Computed values

[r2SCAN+rVV10] Re(0001)/NiGe(210): separation work = 3.65 J/m2, work of adhesion (capped at twice the metal surface energy) = 3.65 J/m2, contact angle = 82 °, interface distance d_int = 1.96 Å
[DFT (r2SCAN)] Ba₂C₅Ca₂Ni₃ (C2/m): Ba 5d contribution to N(EF) in states per eV per Ba atom = 0.26, Ca 3d contribution to N(EF) in states per eV per Ca atom = 0.12, Ni 3d contribution to N(EF) in states per eV per Ni atom = 0.17, C 2p contribution to N(EF) in states per eV per C atom = 0.078
[DFT (r2SCAN)] CdRhZr₄ (P4/mmm): average Zr Bader charge = 0.69 e, average Rh Bader charge = -1.75 e, average Cd Bader charge = -1.01 e
[DFT (r2SCAN)] La₂MnS₆Ti (P2₁/c): square root of the a-axis mean-square displacement of Ti at 298 K = 0.109 Å, root-mean-square displacement of titanium atoms along b at 298 K = 0.114 Å, 298 K rms displacement ⟨u_c²⟩^(1/2) of titanium atoms = 0.101 Å, square root of the a-axis mean-square displacement of S at 298 K = 0.103 Å, root-mean-square displacement of sulfur atoms along b at 298 K = 0.095 Å, 298 K rms displacement ⟨u_c²⟩^(1/2) of sulfur atoms = 0.096 Å
[DFT (r2SCAN)] F₃Na₃O₃W (R3): valence-band separation Ev1 − Ev2 = 0.09 eV
[DFT (r2SCAN)] Cm₂(CN₂)₃ (C2/m): minimum carbon–nitrogen bond distance d_min = 1.21 Å, shortest Cm–N bond length = 2.41 Å
[DFT (r2SCAN)] hexagonal Y2O2S (P-3m1): average volume per atom = 16.4 Å³ per atom
[r2SCAN+rVV10] (Ga₂O₃)₀.₃₉₄(ZnO)₀.₄₂₅(In₂O₃)₀.₁₈₁ glass (remark: a learned potential made the glass): harmonic lattice specific heat CV at 500 K = 0.526 J/g·K, harmonic lattice specific heat CV at 600 K = 0.543 J/g·K
[DFT (r2SCAN)] F₄MgSr (I4₁/a): formation energy from the elements = -3.97 eV/atom
[DFT (r2SCAN)] Hf3Fe2Ni (P4/mmm): shear elastic modulus = 67.3 GPa, Young modulus = 176 GPa, transverse contraction ratio = 0.31, calculated density = 12.4 g/cm3, bulk modulus (K) = 154 GPa, universal elastic anisotropy index = 0.21
[DFT (r2SCAN)] Lu₂O₃ (Ia3̄): static dielectric constant κ = 12.6; vs experimental value: static permittivity 12.5 (cubic, bulk value)
[DFT (r2SCAN)] Sc5Si2S2 (Cmce): first-neighbor distance r(Si–Si) = 2.49 Å, minimum scandium–sulfur bond distance d_min = 2.68 Å